cubic Eu2Nb2O7 in Fd-3m | r2SCAN | total spin moment per formula unit 14.00 μB
krausite (KFe(SO4)2·H2O) | r²SCAN+U | total spin moment per formula unit 0.00 μB
tetragonal CsTaN2 in I-42d | HSE06+D3 | magnetic moment 0.00 μB/formula unit
trigonal CuFeGa2Te4 in P3m1 | r²SCAN+rVV10 | total magnetic moment per formula unit 0.00 μB
O'3-sodium nickel oxide in C2/m | r²SCAN+D3 | net magnetic moment 1.0 μB per formula unit
Y4NiTe3 in P2/c | r2SCAN | net moment 0.00 μB/formula unit
triclinic KNaB2S4 in P-1 | r²SCAN+rVV10 | M_tot 0.00 μB per formula unit
monoclinic Na2BeB2O5 in P21 | r2SCAN | magnetic moment 0.00 μB/formula unit
trigonal Ag3CuF6 in P-31c | r²SCAN+rVV10 (remark: the magnetic order is undecided) | total magnetic moment per formula unit 2.0 μB
MnO in F-43m | r²SCAN+rVV10 (remark: other calculations of this phase find no net moment) | magnetic moment per formula unit 5.0 μB
CsCrSe2 in R-3m | PBEsol (remark: other calculations of this phase find no net moment) | total magnetic moment 3.0 μB/formula unit
Ca2Be(BO3)2 in C2 | r²SCAN+rVV10 | magnetic moment 0.00 μB per formula unit
tetragonal CrThN2 in P4/mmm | r2SCAN | magnetic moment 0.00 μB per formula unit
θ-Al2O3 in C2/m | r²SCAN+rVV10 | total spin moment 0.00 μB per formula unit
tetragonal Fe3Ir3Ga2 in P4/mmm | r2SCAN | total spin moment 9.62 μB/formula unit
monoclinic RePt3S8 in C2/m | vdW-DF-C09 (remark: another spin order may be lower) | magnetic moment per formula unit 1.53 μB
rhombohedral AlGeS3 in R-3 | optB86b-vdW | magnetic moment per formula unit 0.00 μB
ScGeO3 in P-31m | r2SCAN | net magnetic moment 0.00 μB/formula unit
monoclinic Sc6Sb5Se in C2/m | r2SCAN | magnetic moment per formula unit 0.00 μB
tetragonal MnCd2 in P4/mmm | LDA (remark: not the ground state) | M_tot 3.19 μB per formula unit
Lu9V6C14 in C2/m | r2SCAN | total spin moment 0.00 μB per formula unit
V2GeC in P63/mmc | r²SCAN+D4 | magnetic moment 0.00 μB/formula unit
PdCo6 in C2/m | r2SCAN (remark: another spin order may be lower) | total spin moment 11.47 μB/formula unit
orthorhombic TiCo6Si5 in Cmmm | r2SCAN (remark: another spin order may be lower) | magnetic moment 6.0 μB per formula unit
hexagonal CsFeGeO4 in P63 | r²SCAN+U+rVV10 | magnetic moment 0.00 μB per formula unit
L12 Fe3Pt in Pm-3m | RPBE | magnetic moment 8.58 μB/formula unit
tetragonal ThSbN in I4/mmm | r2SCAN | magnetic moment 0.00 μB/formula unit
I-gold(I) bromide | r²SCAN+D4 | magnetic moment 0.00 μB/formula unit
Li2MnAlF7 in Imma | r2SCAN | total magnetic moment 0.00 μB per formula unit
tetragonal RbLiCN2 in P4/nmm | r²SCAN+rVV10 | magnetic moment per formula unit 0.00 μB
trigonal PtAgC in P-3m1 | r2SCAN | magnetic moment 0.00 μB/formula unit
orthorhombic NaTaWS4 in Pmma | r2SCAN | magnetic moment 0.00 μB/formula unit